Calculated properties

8H-silicon carbide by r²SCAN => theoretical bandgap energy 2.1 eV; vs expt.: band gap = 2.86 eV (8H, indirect, exciton gap)
ErNi2Al3 (space group No. 191) by r²SCAN => perceptual lightness L* 75, a* coordinate in CIELAB color space -6, yellowness (b*) 7, CIELAB chroma C* 9
Sc8AsSe4S3 (space group No. 166) by r²SCAN => wavelength at the reflectance minimum 480 nm, R at the reflectance dip 14 %
LaRhPdIn (space group No. 187) by r²SCAN => EFG V_zz (Rh) 2.38 ×10²¹ V/m², η_Q(Rh) 0.00, EFG V_zz (Pd) 2.15 ×10²¹ V/m², η_Q(Pd) 0.00, Pd quadrupolar coupling magnitude 34.4 MHz, highest nuclear quadrupole resonance frequency of palladium 10.3 MHz